zircon-type DyAsO4 was studied in r2SCAN, where its unit cell volume equals 313.9 Å³ and its number of atoms in the cell equals 24. Within PBEsol, RbKAuP (space group P2_1/m, #11) is found to have a unit cell volume (8 atoms) of 230.6 Å³.